Simulation summary

Within DFT-r2SCAN, Sr3Ga4O9 (P-1, #2) is found to have a C24 of -6.5 GPa, a C25 of -10.9 GPa, a C26 of 3.4 GPa, a C34 of -7.6 GPa, a C35 of 6.1 GPa and a C36 of -3.2 GPa.
Within r2SCAN+rVV10, C13H11CuN3O5S (P1, #1) is found to have a calculated energy band gap of 1.7 eV.
Within DFT-r2SCAN, Au5InSb (P4/mmm, #123) is found to have an ε2^inter(3 eV) of 6.6 and an ε2^inter(5 eV) of 4.9.
Within DFT-r2SCAN, Cu2PO4 (P-1) is found to have a d(log moment)/d(log volume) of 0.18 and a modulus of hydrostatic compression of 76.2 GPa.
RhPt2Zn4 (I4/mmm, #139) was studied in DFT-r2SCAN, where its ε2^inter(3 eV) equals 11 and its ε2^inter(5 eV) equals 5.7.
Within r2SCAN + SOC, C8H14 (P21/c) is found to have a valence-band spin splitting Δv of 0.00 meV, a linear spin-splitting coefficient for holes of 0.00 eV Å, a conduction-electron spin splitting of 0.00 meV and a CB spin-splitting coefficient α of 0.00 eV Å.
Within r2SCAN+rVV10, Sc2Se5O13 (P-1, #2) is found to have a per-atom electron population of the occupied Sc(3d) states of 1.1, an occupied Sc 3d band center relative to the valence band maximum of -3.39 eV, a per-atom electron population of the occupied Se(4p) states of 2.0, an occupied Se 4p band center relative to the valence band maximum of -4.98 eV, a per-atom electron population of the occupied O(2p) states of 4.8 and an occupied O 2p band center relative to the valence band maximum of -2.90 eV.
Na3Ba2PaTe6 (C2/m, #12) was studied in r2SCAN+rVV10, where its E_f equals -1.4 eV per atom.
Within MACE-MPA-0 (machine-learned potential), a neutral C interstitial defect in Ni6In2BiSb (P-6m2, #187) (pure-element reservoirs, 30-atom supercell) is found to have an E_form of 0.7 eV.
Within DFT-r2SCAN, Ti3CuGa2 (Cmmm, #65) is found to have a volume of 15 Å³ per atom.
The (101) surface of D023 ZrAl3 (I4/mmm) (ending in half a plane of Al over Al, Al and Zr) was studied in DFT-r2SCAN, where its electron work function equals 4.4 eV. Experimentally, ZrAl3 (phase not stated) has a work function of 3.31 eV (1400 K, approximate).
Within r2SCAN+rVV10, TlYbI3 (Cmcm, #63) is found to have a per-atom electron population of the occupied Tl(6s) states of 2.0, an occupied Tl 6s band center relative to the valence band maximum of -6.58 eV, a per-atom electron population of the occupied Tl(6p) states of 0.9, a per-atom electron population of the occupied Yb(5d) states of 1.5, a per-atom electron population of the occupied Yb(4f) states of 13.9 and an occupied Yb 4f band center relative to the valence band maximum of -0.06 eV.
Within DFT-r2SCAN, AgCuF6 (R-3, #148) is found to have a calculated Eg (direct) of 1.35 eV.
Within r2SCAN+rVV10, P-62m Pd2Si(11-21) on Fm-3m Au(111) is found to have a W_sep of 2.51 J/m2, a d_min (film–substrate) of 2.42 Å and a contact potential difference Φ(film) − Φ(substrate) of -0.189 eV.
Within DFT-r2SCAN, LaRhPt2Ga4 (R-3m, #166) is found to have a density of states at the Fermi level with spin-orbit coupling of 0.33 per eV per atom.
Zr6RuSb2 (P-62m) was studied in DFT-r2SCAN, where its per-atom electron population of the occupied Sb(5p) states equals 3.6 and its band center ε_5p − EF of occupied Sb states equals -3.60 eV.